{"compound": "AlCrFeRu", "space_group": "Imm2", "method": "DFT-r2SCAN", "volume [Å³/atom]": 13}